Computed values

NdMg2 (111) (Fd-3m) grown on DyH2 (111) (Fm-3m)
functional: r2SCAN+rVV10
work of interfacial separation: 1.60 J/m^2
d_min (film–substrate): 2.16 angstrom
work function difference (film minus the substrate): 0.381 eV

P4/mmm FePd(101) on Fm-3m Mg2Ge(111)
functional: r2SCAN+rVV10
remark: this method failed a lab check: work of separation
work of interfacial separation: 1.76 J/m^2